Calculated properties

Formula  Space group  System  Theory  Remark  Result
InGa3AlBP6  P1  -  LDA  doubtful: it includes the strain energy of another functional's geometry  ΔH_f -0.33 eV atom⁻¹
Li2RhAu  #25  no spin  r2SCAN  -  calculated electronic band gap 0.00 eV
wurtzite magnesium selenide  #186  -  PBEsol  without LO-TO splitting  top zone-centre optical mode 289 cm^-1
CuZn3  Cmcm  -  r2SCAN  -  crystal density 8.18 g/cm^3; decomposition energy (negative if stable) 15 meV/atom; E_coh 2.14 eV atom⁻¹; DOS at E_F 0.21 per eV per atom